RuSi in Pnma / optB88-vdW / volume of the conventional unit cell (8 atoms): 111.0 Å³
Mg2Hg2S3Te in Cmmm / DFT-HSE06 / volume of the conventional unit cell (16 atoms): 345.0 Å³
Cs$_2$AuBi in Pmma / r2SCAN+rVV10 / volume of the conventional unit cell (Z = 2): 417.7 Å³
Ba2Nb2O5N in I4/mmm / DFT-r2SCAN / volume of the conventional unit cell: 276.6 Å³ / number of formula units Z: 2 / volume per atom: 13.83 Å³